DFT results

Crystal & Space group & System & Method & Remark & Result \\
\hline
Rb$_3$VO$_8$C & Cm, no. 8 & - & r²SCAN shifted to the HSE06 gap & - & refractive index (589 nm, nearly ⊥ bc plane) 1.68; refractive index along the b axis at 589 nm 1.69; index of refraction at 589 nm for light polarized 4° from the c-axis 1.72 \\
TaLa$_2$NaO$_6$ & P2$_1$/c, no. 14 & - & DD-RSH-CAM & - & computed bandgap energy 7.11 eV \\
Zr6TeS17 & Pm & - & r²SCAN+rVV10 & - & energy of exfoliation 19.8 meV/Å^2 \\
AlInS$_3$ & Cmc2$_1$, no. 36 & - & r²SCAN+rVV10 & - & indium phonon band centre 118 cm⁻¹; aluminum phonon band centre 322 cm⁻¹; sulfur phonon band centre 251 cm⁻¹ \\
PdCo$_3$Sb$_8$ & P2/m, no. 10 & - & r²SCAN & - & intraband plasma frequency 3.41 eV; RMS Fermi velocity 6.04 ×10⁵ m/s; ρλ 26.0 ×10⁻¹⁶ Ω m²; plasma frequency along the direction where it is lowest 2.36 eV; max. plasma freq. 4.61 eV; best-axis ρλ 14.4 ×10⁻¹⁶ Ω m² \\
TiN & - & oxygen–vacancy pair moving on the nitrogen sublattice & r²SCAN & - & migration barrier in all three dimensions 3.31 eV; highest saddle-point energy for solute jumps 2.65 eV \\
Si0.21875Ge0.78125/Si0.5Ge0.5 on Si0.5Ge0.5(001) & - & - & HSE06+SOC & - & CBO (second layer − the first layer) -0.160 eV; VBO (first layer − the second layer) 0.297 eV; computed E$_g$(first layer) 0.832 eV; computed E$_g$(second layer) 0.968 eV \\
Bi$_2$PdSr$_4$Sb$_2$ & C2/m, no. 12 & - & r²SCAN+rVV10 & - & mean Sr Bader volume 21.2 Å^3; mean Pd Bader volume 30.1 Å^3; mean Bi Bader volume 44.1 Å^3; mean Sb Bader volume 45.9 Å^3 \\
Ta2CSeS & P3m1 & - & r²SCAN+rVV10 & - & electronic density of states at the Fermi level N(E$_F$) 0.19 per eV per atom \\
AuV$_2$N & R-3m, no. 166 & - & r²SCAN & - & modulus of rigidity 101 GPa; Young's modulus of elasticity 259 GPa; Poisson ratio 0.28; theoretical density 10.5 g cm⁻³; bulk modulus −V(∂P/∂V) 195 GPa; elastic anisotropy index Aᵁ 0.35 \\
SnTi$_4$AgC$_2$ & P-6m2, no. 187 & - & PBEsol & - & mean density of states in a window of roughly ±0.2 eV centred on E$_F$ 0.614 states/eV per atom; arithmetic mean of the Voigt and Reuss shear moduli 76.17 GPa; modulus of elasticity (Hill average) 194.2 GPa; elastic stiffness c11 278.3 GPa; elastic stiffness c12 98.80 GPa; elastic stiffness c13 68.64 GPa \\
InAl3As3Sb & Cm & (010) surface, 10.4 Å film & HISS & - & computed minimum direct band gap 1.897 eV \\
(In$_2$O$_3$)$_{0.326}$(SnO$_2$)$_{0.485}$(Al$_2$O$_3$)$_{0.189}$ glass & - & - & r²SCAN+rVV10 & a learned potential made the glass; this method failed its lab check; its conductivities tend to be low & AF thermal conductivity at 100 K 0.416 W/(m K); AF thermal conductivity at 150 K 0.562 W/(m K); AF thermal conductivity at 200 K 0.667 W/(m K); AF thermal conductivity at 250 K 0.742 W/(m K); AF thermal conductivity at 400 K 0.861 W/(m K); AF thermal conductivity at 500 K 0.898 W/(m K) \\
Cu$_3$Fe$_2$Ge & P6$_3$/mmc, no. 194 & - & SevenNet-0 (machine-learned potential) & - & arithmetic mean of the Voigt and Reuss shear moduli 53.11 GPa; modulus of elasticity (Hill average) 141.3 GPa; elastic stiffness c11 231.1 GPa; elastic stiffness c12 110.9 GPa; elastic stiffness c13 82.73 GPa; elastic stiffness c33 233.7 GPa \\
Al2SiO & I-42d & - & r²SCAN & - & volume-normalized absorption cross section of a small nanosphere in water (400–700 nm) 11 μm²/μm³; volume-normalized absorption cross section of a small nanosphere in water (700–1350 nm) 1.7 μm²/μm³ \\
CoTa$_4$P & P4/mcc, no. 124 & - & r²SCAN & - & formation enthalpy -0.48 eV/atom \\